Computed values

## CrRh2Pb (space group I4/mmm, tetragonal), (001) biaxial strain, ε = -1%
DFT-r2SCAN results
reflectance at 589 nm: 63.85 %
refractive index at 589 nm: 3.877
extinction coefficient at 589 nm: 4.372
refractive index at 193 nm: 1.535
extinction coefficient at 193 nm: 1.934

## Mo2RhCo (space group Pmmn)
DFT-PBEsol results
reflectance at 589 nm: 64.71 %
refractive index at 589 nm: 4.664
extinction coefficient at 589 nm: 4.559
refractive index at 193 nm: 1.000
extinction coefficient at 193 nm: 2.798

## Al6N2P3Sb (space group Pm)
OFR2 results
reflectance at 589 nm: 28.40 %
refractive index at 589 nm: 3.226
extinction coefficient at 589 nm: 0.407
refractive index at 193 nm: 1.897
extinction coefficient at 193 nm: 2.501

## MgLa2CrO6 (space group R-3, rhombohedral), (0001) biaxial strain, ε = -1.6%
DFT-PBEsol results
reflectance at 589 nm: 18.55 %
refractive index at 589 nm: 2.503
extinction coefficient at 589 nm: 0.148
refractive index at 193 nm: 2.168
extinction coefficient at 193 nm: 1.283